Calculated properties

At the r2SCAN level, Al₂AsGaInSb₃ (Pm) shows a mean distance between the antimony site and the 4 closest atoms of 2.707 angstrom.